BiGaO3 (space group #62) was studied in r2SCAN+U+rVV10, where its density equals 9.38 g/cm^3 and its energy relative to competing phases equals 47 meV/atom.
Pt_{In} in amorphous In40O60 (at.%) (site-averaged) was studied in DFT (r2SCAN) (remark: the same calculation in HSE06 failed its lab check; a learned potential made the glass; only 2 of 6 sites gave a value), where its ε(-/2-) − Ev equals 2.67 eV, its ε(2-/3-) − Ev equals 2.19 eV and its ε(-/3-) − Ev equals 2.43 eV.